Computed values

Within r²SCAN, AlFeVC (P-3m1) is found to have an E above hull of 166 meV per atom, an E_coh of 5.40 eV per atom, a density of states at the Fermi energy of 0.51 per eV per atom, a Sommerfeld parameter γ from the bare DOS at EF of 4.84 mJ/(mol K²) and a density ρ of 5.40 g/cm^3.
RhCoLa2O6 (C2/m) was studied in r2SCAN+U, where its E above hull equals 10 meV per atom, its density of states at the Fermi energy equals 0.07 per eV per atom, its Sommerfeld parameter γ from the bare DOS at EF equals 1.8 mJ/(mol K²) and its density ρ equals 7.21 g/cm^3.
La4Sb2PN2 (C2/m) was studied in r2SCAN+rVV10, where its E above hull equals 143 meV per atom, its E_coh equals 5.39 eV per atom, its density of states at the Fermi energy equals 0.28 per eV per atom, its Sommerfeld parameter γ from the bare DOS at EF equals 5.94 mJ/(mol K²), its density ρ equals 5.40 g/cm^3 and its energy of formation including the spin-orbit interaction equals -1.435 eV per atom.
CuPt3Y2Si4 (P-4m2) was studied in r²SCAN, where its E above hull equals 0.0 meV per atom, its E_coh equals 5.84 eV per atom, its density of states at the Fermi energy equals 0.34 per eV per atom, its Sommerfeld parameter γ from the bare DOS at EF equals 8.1 mJ/(mol K²), its density ρ equals 9.24 g/cm^3 and its energy of formation including the spin-orbit interaction equals -1.046 eV per atom.